* NbO$_2$F (space group #187): DFT-PBEsol net magnetic moment 0.00 μB/formula unit